Computed values

According to HSE, Ra2PuO2(PO4)2 [C2/m] has a calculated least direct gap of 3.05 eV.